Calculations on Ti₅Ru₃ (space group P4/mmm, tetragonal) with DFT (LDA) yield a unit cell volume of 113.8 Å³ and a number of atoms in the cell of 8.

With DFT-r2SCAN, we obtain for Pt₈NiAu (space group P4/m, tetragonal) a unit cell volume of 151.6 Å³ and a number of atoms in the cell of 10.

With DFT-r2SCAN, we obtain for Ti9Mo3Al4 (space group Pmm2) a unit cell volume of 258.2 Å³, a number of formula units Z of 1 and a volume per atom of 16.14 Å³.

With rev-vdW-DF2, we obtain for CrPt₃S₈ (space group C2/m, monoclinic) a unit cell volume (Z = 2) of 425.4 Å³.

Calculations on SrBeGe (space group P63/mmc) with DFT-PBEsol yield a unit cell volume (Z = 2) of 128.2 Å³ and a volume per atom of 21.36 Å³.

Calculations on Li3InGa2O6 (space group C2/m) with r²SCAN+rVV10 yield a unit cell volume (24 atoms) of 226.1 Å³.

Calculations on K2Mo4O11 (space group R-3c) with DFT-r2SCAN yield a unit cell volume (hexagonal axes) of 1226 Å³ and a number of formula units Z of 6.

Calculations on MnRh₄Zn₂Sn (space group P4/mmm, tetragonal) with DFT-r2SCAN yield a unit cell volume (8 atoms) of 114.2 Å³.